DFT results

Task: estimate the DFT (r2SCAN) result for Ca8NiIn2 (C2/m).
Answer: net magnetic moment 0.00 μB per formula unit